Compound, Space group, Case, Functional, Softest optical mode frequency at q = 0 (negative if unstable) [cm-1]
orthorhombic ruthenium diboride, -, biaxially strained by +1% in the (100) plane, PBEsol, 137.7
Sn2CuIn, P4/mmm, -, r2SCAN, -64.12
Ti3MoSi2, Fmm2, uniaxially strained by -1% along [010], HSE06, 170.0
LuMoO4Br, P-1, -, HSE06, 50.68
V2Pt3Zn, P4/mmm, uniaxially strained by -0.75% along [001], HSE06, 69.82
Ag8In, I4/mmm, -, PBEsol, 86.31
InB3P3As, P3m1, -, LDA, 33.77
ordered ScIn0.5Ga0.5O3, P-3m1, uniaxially strained by -2% along [0001], SG4, 69.90
BaHBrCl, Pm, at 4 GPa, SevenNet-l3i5 (machine-learned potential), 40.23
antiperovskite La3AlC, -, -, SevenNet-l3i5 (machine-learned potential), -34.36
Ti2CoAl3, R-3m, pressure: 4 GPa, r2SCAN, 122.2
GaPSSe3, P1, -, r2SCAN, 61.26